{"compound": "Ni2Pt2Ti", "space_group": "C2/m", "method": "SevenNet-l3i5 (machine-learned potential)", "arithmetic mean of the Voigt and Reuss shear moduli [GPa]": 55.19, "Young's modulus E in the Hill approximation [GPa]": 152.4, "frequency of the highest optical mode at Γ in the computed cell [1/cm]": 204.9, "energy of mixing ΔE_mix (reference states: TiNi4 and TiPt4, both in space group I4/m) [meV atom⁻¹]": -20.38, "Hill-averaged Poisson ratio": 0.381, "longitudinal wave speed cL in a polycrystal [km s⁻¹]": 4.617}
{"compound": "ordered In0.4Al0.6As", "space_group": "Cm", "method": "PET-MAD-S 1.6 (machine-learned potential)", "arithmetic mean of the Voigt and Reuss shear moduli [GPa]": 33.75, "Young's modulus E in the Hill approximation [GPa]": 85.88, "Hill-averaged Poisson ratio": 0.272, "empirical Vickers hardness estimate [GPa]": 5.096, "longitudinal wave speed cL in a polycrystal [km s⁻¹]": 4.864, "polycrystalline transverse sound velocity [km s⁻¹]": 2.721}
{"compound": "SrIrRu", "space_group": "Imma", "method": "SevenNet-0 (machine-learned potential)", "arithmetic mean of the Voigt and Reuss shear moduli [GPa]": 30.98, "Young's modulus E in the Hill approximation [GPa]": 86.28, "Hill-averaged Poisson ratio": 0.393, "longitudinal wave speed cL in a polycrystal [km s⁻¹]": 4.026, "polycrystalline transverse sound velocity [km s⁻¹]": 1.694, "ΘD (elastic) [K]": 211.8}
{"compound": "yttrium sesquiselenide", "space_group": "R-3c", "method": "PET-MAD-S 1.6 (machine-learned potential)", "arithmetic mean of the Voigt and Reuss shear moduli [GPa]": 21.75, "Young's modulus E in the Hill approximation [GPa]": 58.31, "elastic stiffness c11 [GPa]": 89.89, "elastic stiffness c12 [GPa]": 49.83, "elastic stiffness c13 [GPa]": 46.93, "elastic stiffness c33 [GPa]": 82.81}
{"compound": "SSc2Se2", "space_group": "Immm", "method": "PBEsol", "arithmetic mean of the Voigt and Reuss shear moduli [GPa]": 36.18, "Young's modulus E in the Hill approximation [GPa]": 88.85, "Hill-averaged Poisson ratio": 0.228, "longitudinal wave speed cL in a polycrystal [km s⁻¹]": 4.961, "polycrystalline transverse sound velocity [km s⁻¹]": 2.945}
{"compound": "Li7Cu", "space_group": "Cmmm", "system": "on the lattice of Ag7Cu", "method": "PET-MAD-S 1.6 (machine-learned potential)", "arithmetic mean of the Voigt and Reuss shear moduli [GPa]": 10.41, "Young's modulus E in the Hill approximation [GPa]": 26.76, "Hill-averaged Poisson ratio": 0.286, "longitudinal wave speed cL in a polycrystal [km s⁻¹]": 4.992, "polycrystalline transverse sound velocity [km s⁻¹]": 2.734, "ΘD (elastic) [K]": 354.9}
{"compound": "Be4O7S", "space_group": "F-43m", "method": "PET-OMat-S+D3(BJ) (machine-learned potential)", "arithmetic mean of the Voigt and Reuss shear moduli [GPa]": 141.7, "Young's modulus E in the Hill approximation [GPa]": 341.7, "elastic stiffness c11 [GPa]": 310.0, "elastic stiffness c12 [GPa]": 135.4, "elastic stiffness c44 [GPa]": 196.0, "Hill-averaged Poisson ratio": 0.206}
{"compound": "AuSbSn4", "space_group": "R-3m", "method": "PET-OMat-S (machine-learned potential)", "arithmetic mean of the Voigt and Reuss shear moduli [GPa]": 3.67, "Young's modulus E in the Hill approximation [GPa]": 10.70, "elastic stiffness c11 [GPa]": 46.24, "elastic stiffness c12 [GPa]": 39.77, "elastic stiffness c13 [GPa]": 36.98, "elastic stiffness c33 [GPa]": 53.21}